Calculated properties

compound & case & functional & remark & result & expt. \\
\hline
Fm-3m Ag(100) on Pa-3 RuS2(100) & - & r2SCAN+rVV10 with HSE06 band edges & this method failed a lab check: a barrier's change between two metals on one substrate & n-type Schottky barrier 0.246 eV; p-type Schottky barrier 1.50 eV & - \\
hexagonal YbSi2(10-11)/tetragonal AlInP2(100) [zincblende (110)] & - & r2SCAN+rVV10 with HSE06 band edges & this method failed a lab check: a barrier's change between two metals on one substrate & n-type Schottky barrier 1.31 eV; p-type Schottky barrier 0.88 eV & - \\
hexagonal NbAu2(10-10)/triclinic HfZrO4(110) [baddeleyite (110)] & - & r2SCAN+rVV10 with HSE06 band edges & this method failed a lab check: a barrier's change between two metals on one substrate & n-type Schottky barrier 1.27 eV; p-type Schottky barrier 4.10 eV & - \\
RuO2/ZnO(000-1) Schottky contact & - & r2SCAN with HSE06 band edges & this method failed its lab check & n-type Schottky barrier 1.68 eV; p-type Schottky barrier 0.82 eV & - \\
cubic LaTe(100)/cubic LiF(100) & - & r2SCAN+rVV10 with HSE06 band edges & this method failed a lab check: a barrier's change between two metals on one substrate & n-type Schottky barrier 5.03 eV; p-type Schottky barrier 6.82 eV & - \\
tetragonal Sn(100)/rhombohedral CuRhO2(01-12) & - & r2SCAN+rVV10 with HSE06 band edges & this method failed a lab check: a barrier's change between two metals on one substrate & n-type Schottky barrier 1.26 eV; p-type Schottky barrier 1.03 eV & - \\
TiN(110)–SnS2 monolayer interface & - & r2SCAN+rVV10 with HSE06 band edges & the sheet didn't stay whole; this method failed a lab check: a barrier's change between two contacts, against spectra & n-type Schottky barrier 0.407 eV; p-type Schottky barrier 2.056 eV & - \\
Ni2In on AlGaAs2(110) & - & r2SCAN with HSE06 band edges & this method failed its lab check & n-type Schottky barrier 1.05 eV; p-type Schottky barrier 0.69 eV & - \\
orthorhombic HfSi2(010)/cubic CdTe(110) & - & r2SCAN+rVV10 with HSE06 band edges & this method failed a lab check: a barrier's change between two metals on one substrate & n-type Schottky barrier 0.286 eV; p-type Schottky barrier 1.01 eV & - \\
CaSi on Si(110), with segregated Zr & - & r2SCAN with HSE06 band edges & this method failed its lab check & n-type Schottky barrier 0.50 eV; p-type Schottky barrier 0.62 eV & - \\
ScAl3 on CdZnTe2(110) & - & r2SCAN with HSE06 band edges & this method failed its lab check & n-type Schottky barrier 0.44 eV; p-type Schottky barrier 1.03 eV & - \\
Ag/ZnO(0001) Schottky contact & - & r2SCAN with HSE06 band edges & this method failed its lab check & n-type Schottky barrier 0.00 eV; p-type Schottky barrier 2.50 eV & Ag on ZnO: Schottky barrier for electrons 0.69 eV ((0001) face, solvent cleaned, air exposed, C-V) \\
cubic Mo3Ga(100)/orthorhombic ZrO2(100) & - & r2SCAN+rVV10 with HSE06 band edges & this method failed a lab check: a barrier's change between two metals on one substrate & n-type Schottky barrier 1.60 eV; p-type Schottky barrier 3.90 eV & - \\
Al3Sc(111) on top of LaOCl(001) & - & r2SCAN+rVV10 with HSE06 band edges & - & n-type Schottky barrier 1.62 eV & - \\
hexagonal Ti2AlN(0001)/orthorhombic Rb2S3(010) & - & r2SCAN+rVV10 with HSE06 band edges & this method failed a lab check: a barrier's change between two metals on one substrate & n-type Schottky barrier 0.60 eV; p-type Schottky barrier 1.80 eV & - \\
I4/mcm W5Si3(110) on P3221 SiO2(01-11) & - & r2SCAN+rVV10 with HSE06 band edges & this method failed a lab check: a barrier's change between two metals on one substrate & n-type Schottky barrier 4.25 eV; p-type Schottky barrier 3.61 eV & - \\
cubic ScNi2(100)/trigonal CaSb2O6(10-12) & - & r2SCAN+rVV10 with HSE06 band edges & this method failed a lab check: a barrier's change between two metals on one substrate & n-type Schottky barrier 0.07 eV; p-type Schottky barrier 4.74 eV & - \\
cubic Pt(100)/hexagonal Si3N4(10-10), lattice match 3 & - & r2SCAN+rVV10 with HSE06 band edges & this method failed a lab check: a barrier's change between two metals on one substrate & n-type Schottky barrier 3.93 eV; p-type Schottky barrier 1.86 eV & - \\
V3Ir/Si(001) Schottky contact & - & r2SCAN with HSE06 band edges & this method failed its lab check & n-type Schottky barrier 0.58 eV; p-type Schottky barrier 0.53 eV & - \\
RuAl(110) on SiC(11−20) (4H structure) & - & r2SCAN+rVV10 with HSE06 band edges & - & n-type Schottky barrier 1.71 eV & - \\
Rh2Ge/Si(110) Schottky contact & - & r2SCAN with HSE06 band edges & - & n-type Schottky barrier 0.474 eV; p-type Schottky barrier 0.645 eV & - \\
cubic TiN(100)/orthorhombic BaMgF4(010) & - & r2SCAN+rVV10 with HSE06 band edges & this method failed a lab check: a barrier's change between two metals on one substrate & n-type Schottky barrier 1.35 eV; p-type Schottky barrier 8.11 eV & - \\
ZrC/3C-SiC(001) Schottky contact & - & r2SCAN with HSE06 band edges & this method failed its lab check & n-type Schottky barrier 0.10 eV; p-type Schottky barrier 2.12 eV & - \\
monolayer WS2 on In(101) & - & r2SCAN+rVV10 with HSE06 band edges & this method failed a lab check: a barrier's change between two contacts, against spectra & n-type Schottky barrier 0.306 eV; p-type Schottky barrier 1.76 eV & - \\
VSi2/CdZnTe2(110) Schottky contact & - & r2SCAN with HSE06 band edges & this method failed a lab check: a barrier's change between two contacts on one III–V crystal; this method failed a lab check: a barrier's change between two nitrides or other such compounds on Si or Ge & n-type Schottky barrier 0.47 eV; p-type Schottky barrier 1.01 eV & - \\
cubic Au(100)/tetragonal AgAlSe2(110), lattice match 3 & - & r2SCAN+rVV10 with HSE06 band edges & this method failed a lab check: a barrier's change between two metals on one substrate & n-type Schottky barrier 1.04 eV; p-type Schottky barrier 1.27 eV & - \\
cubic HfW2(100)/tetragonal ZnGa2S4(100) & - & r2SCAN+rVV10 with HSE06 band edges & this method failed a lab check: a barrier's change between two metals on one substrate & n-type Schottky barrier 1.37 eV; p-type Schottky barrier 2.20 eV & - \\
Sn dopant on the interfacial In site of the TiN(001)/InP(001) contact & impurity sheet density 1.43×10¹⁴ cm⁻² & HSE06 & the Fermi level reaches a band edge; an idealized interface; the same calculation in r2SCAN failed its lab check on Si and Ge & barrier height for electrons (Φ_B,n) 0.11 eV; hole barrier height 1.24 eV & - \\
Pm-3m RuAl(100) on Cmcm Sr2Ta2O7(010) & - & r2SCAN+rVV10 with HSE06 band edges & this method failed a lab check: a barrier's change between two metals on one substrate & n-type Schottky barrier -0.102 eV; p-type Schottky barrier 4.46 eV & - \\
WNi4/SiGe(001) Schottky contact & - & r2SCAN with HSE06 band edges & this method failed its lab check & n-type Schottky barrier 0.70 eV; p-type Schottky barrier 0.33 eV & - \\
P213 CoSi(100) on I4/mmm Ca4P2O(001) & - & r2SCAN+rVV10 with HSE06 band edges & this method failed a lab check: a barrier's change between two metals on one substrate & n-type Schottky barrier 0.698 eV; p-type Schottky barrier 1.34 eV & - \\
hexagonal ZrTe(10-11)/tetragonal MgF2(101), lattice match 2 & - & r2SCAN+rVV10 with HSE06 band edges & this method failed a lab check: a barrier's change between two metals on one substrate & n-type Schottky barrier 2.07 eV; p-type Schottky barrier 7.56 eV & - \\